Simulation summary

* C18H15Cl3O2 in P-1: HSE calculated E_g^dir 3.17 eV, bandgap calculated with spin–orbit coupling (SOC) 3.17 eV
* AuYCaTe3 in Pnma: r2SCAN+rVV10 shifted to the HSE06 gap refractive index in the long-wavelength limit 3.09, high-frequency dielectric constant 9.58, RI at 589 nm 3.70, birefringence Δn at long wavelengths 0.075, 589 nm birefringence 0.278, direct-transition absorption onset at α = 1 × 10⁴ cm⁻¹ 1.33 eV
* BiIn4 in Cmce: r2SCAN+rVV10 partial DOS of In 5s states at E_F per eV and In atom 0.12, partial DOS of In 5p states at E_F per eV and In atom 0.32, partial DOS of Bi 6s states at E_F per eV and Bi atom 0.079, partial DOS of Bi 6p states at E_F per eV and Bi atom 0.34
* BaSr2F7 in C2/m: r²SCAN bulk elastic modulus 60 GPa